Ti₃Mn₂Pt in P4/mmm was studied in r2SCAN, where its V_zz at the Mn nucleus equals 1.95 ×10²¹ V/m², its quadrupole asymmetry parameter for manganese equals 0.00, its absolute value of the nuclear quadrupole coupling constant of manganese equals 15.5 MHz and its position of the highest-frequency peak in the manganese NQR spectrum equals 4.66 MHz.

LaPd2Ge3 in I4/mmm was studied in r2SCAN, where its V_zz at the La nucleus equals 1.02 ×10²¹ V/m², its quadrupole asymmetry parameter for lanthanum equals 0.00, its absolute value of the nuclear quadrupole coupling constant of lanthanum equals 5.06 MHz and its position of the highest-frequency peak in the lanthanum NQR spectrum equals 1.08 MHz.

KCo(CO₃)(PO₄) in P1̄ was studied in r²SCAN+U, where its V_zz at the K nucleus equals -1.61 ×10²¹ V/m², its quadrupole asymmetry parameter for potassium equals 0.52, its absolute value of the nuclear quadrupole coupling constant of potassium equals 2.35 MHz, its position of the highest-frequency peak in the potassium NQR spectrum equals 1.23 MHz, its V_zz at the Co nucleus equals -13.2 ×10²¹ V/m² and its quadrupole asymmetry parameter for cobalt equals 0.69.

Within r2SCAN, Zr₆Tl₂H in Fm3̄m is found to have a V_zz at the Zr nucleus of -6.62 ×10²¹ V/m², a quadrupole asymmetry parameter for zirconium of 0.00, an absolute value of the nuclear quadrupole coupling constant of zirconium of 28.2 MHz, a position of the highest-frequency peak in the zirconium NQR spectrum of 8.45 MHz, a V_zz at the Tl nucleus of 0.00 ×10²¹ V/m² and a V_zz at the H nucleus of 0.00 ×10²¹ V/m².

Within r2SCAN, La₃PdC in C2/m is found to have a V_zz at the Pd nucleus of -7.37 ×10²¹ V/m², a quadrupole asymmetry parameter for palladium of 0.79, an absolute value of the nuclear quadrupole coupling constant of palladium of 118 MHz, a position of the highest-frequency peak in the palladium NQR spectrum of 32.2 MHz, a V_zz at the C nucleus of -0.62 ×10²¹ V/m² and a quadrupole asymmetry parameter for carbon of 0.29.

Within r2SCAN, TaV2C2 in R-3m is found to have a V_zz at the Ta nucleus of -3.29 ×10²¹ V/m², a quadrupole asymmetry parameter for tantalum of 0.00, an absolute value of the nuclear quadrupole coupling constant of tantalum of 252 MHz, a position of the highest-frequency peak in the tantalum NQR spectrum of 54.1 MHz, a V_zz at the V nucleus of -1.36 ×10²¹ V/m² and a quadrupole asymmetry parameter for vanadium of 0.00.

Within r²SCAN+U, Sr₂CoFeO₆ in I4/mmm is found to have a V_zz at the Sr nucleus of -1.34 ×10²¹ V/m², a quadrupole asymmetry parameter for strontium of 0.00, an absolute value of the nuclear quadrupole coupling constant of strontium of 9.86 MHz, a position of the highest-frequency peak in the strontium NQR spectrum of 1.64 MHz, a V_zz at the Co nucleus of 9.88 ×10²¹ V/m² and a quadrupole asymmetry parameter for cobalt of 0.00.

CaBiInBr₆ in P3̄1c was studied in r²SCAN+rVV10, where its V_zz at the Ca nucleus equals 0.138 ×10²¹ V/m², its quadrupole asymmetry parameter for calcium equals 0.00, its absolute value of the nuclear quadrupole coupling constant of calcium equals 0.136 MHz, its position of the highest-frequency peak in the calcium NQR spectrum equals 0.029 MHz, its V_zz at the Bi nucleus equals 0.96 ×10²¹ V/m² and its quadrupole asymmetry parameter for bismuth equals 0.00.

TaVMo2 in P4/mmm was studied in r2SCAN, where its V_zz at the Ta nucleus equals 1.46 ×10²¹ V/m², its quadrupole asymmetry parameter for tantalum equals 0.00, its absolute value of the nuclear quadrupole coupling constant of tantalum equals 112 MHz, its position of the highest-frequency peak in the tantalum NQR spectrum equals 23.9 MHz, its V_zz at the V nucleus equals -0.58 ×10²¹ V/m² and its quadrupole asymmetry parameter for vanadium equals 0.00.

MgCu₃Al₂ in P4/mmm was studied in r2SCAN, where its V_zz at the Mg nucleus equals 0.20 ×10²¹ V/m², its quadrupole asymmetry parameter for magnesium equals 0.00, its absolute value of the nuclear quadrupole coupling constant of magnesium equals 0.967 MHz, its position of the highest-frequency peak in the magnesium NQR spectrum equals 0.290 MHz, its V_zz at the Al nucleus equals -0.24 ×10²¹ V/m² and its quadrupole asymmetry parameter for aluminum equals 0.00.

Ti₃Zn₂Al₂ in Cmmm was studied in r2SCAN, where its V_zz at the Zn nucleus equals 4.46 ×10²¹ V/m², its quadrupole asymmetry parameter for zinc equals 0.44, its absolute value of the nuclear quadrupole coupling constant of zinc equals 13.1 MHz, its position of the highest-frequency peak in the zinc NQR spectrum equals 3.81 MHz, its V_zz at the Al nucleus equals -2.19 ×10²¹ V/m² and its quadrupole asymmetry parameter for aluminum equals 0.25.

Within r2SCAN, Sr₁₃Ca₂ in P1̄ is found to have a V_zz at the Ca nucleus of 0.23 ×10²¹ V/m², a quadrupole asymmetry parameter for calcium of 0.51, an absolute value of the nuclear quadrupole coupling constant of calcium of 0.227 MHz and a position of the highest-frequency peak in the calcium NQR spectrum of 0.047 MHz.

Within r2SCAN, KAcW2O8 in C2/m is found to have a V_zz at the K nucleus of -1.55 ×10²¹ V/m², a quadrupole asymmetry parameter for potassium of 0.01, an absolute value of the nuclear quadrupole coupling constant of potassium of 2.27 MHz, a position of the highest-frequency peak in the potassium NQR spectrum of 1.13 MHz, a V_zz at the Ac nucleus of 9.26 ×10²¹ V/m² and a quadrupole asymmetry parameter for actinium of 0.22.

Within r2SCAN, HfRuAl in Cmcm is found to have a V_zz at the Hf nucleus of 17.8 ×10²¹ V/m², a quadrupole asymmetry parameter for hafnium of 0.24, an absolute value of the nuclear quadrupole coupling constant of hafnium of 1448 MHz, a position of the highest-frequency peak in the hafnium NQR spectrum of 309 MHz, a V_zz at the Ru nucleus of -3.37 ×10²¹ V/m² and a quadrupole asymmetry parameter for ruthenium of 0.07.

Within r²SCAN+rVV10, MnAl₂Te₄ in Pnma is found to have a V_zz at the Mn nucleus of -1.13 ×10²¹ V/m², a quadrupole asymmetry parameter for manganese of 0.32, an absolute value of the nuclear quadrupole coupling constant of manganese of 9.04 MHz and a position of the highest-frequency peak in the manganese NQR spectrum of 2.66 MHz.

Sr₂Ag₂Au₄Al in I4/mmm was studied in r2SCAN, where its V_zz at the Sr nucleus equals -1.04 ×10²¹ V/m², its quadrupole asymmetry parameter for strontium equals 0.00, its absolute value of the nuclear quadrupole coupling constant of strontium equals 7.64 MHz, its position of the highest-frequency peak in the strontium NQR spectrum equals 1.27 MHz, its V_zz at the Ag nucleus equals -4.83 ×10²¹ V/m² and its quadrupole asymmetry parameter for silver equals 0.00.